{"compound": "W7Cr", "space_group": "Im-3m", "method": "revTPSS", "volume of the unit cell [Å³]": 243.0, "number of atoms in the cell": 16}